| Crystal | Symmetry | Functional | Result |
|---|---|---|---|
| La2Al2I | P63/mmc | r²SCAN+rVV10 | resistivity times mean free path along worst axis 137 ×10⁻¹⁶ Ω m² |
| V6O7F5 | C2 | r²SCAN+U | resistivity times mean free path along worst axis 467 ×10⁻¹⁶ Ω m²; spin polarisation of current 100 % |
| Pd5Cu4Ag | P4/mmm | r2SCAN meta-GGA | resistivity times mean free path along worst axis 16.2 ×10⁻¹⁶ Ω m² |
| Hf3Nb2B6 | Cmmm | r2SCAN meta-GGA | resistivity times mean free path along worst axis 35.0 ×10⁻¹⁶ Ω m² |
| Zr6Mn2Au | Immm | r2SCAN meta-GGA | resistivity times mean free path along worst axis 34.1 ×10⁻¹⁶ Ω m²; spin polarisation of current 27 % |
| Pt2PdAl | P4/mbm | r2SCAN meta-GGA | resistivity times mean free path along worst axis 14.4 ×10⁻¹⁶ Ω m² |
| La2FeC | Immm | r²SCAN+rVV10 | resistivity times mean free path along worst axis 47.0 ×10⁻¹⁶ Ω m² |
| Sr3CaFe4O12 | Amm2 | r²SCAN+U | resistivity times mean free path along worst axis 33.2 ×10⁻¹⁶ Ω m²; spin polarisation of current 100 % |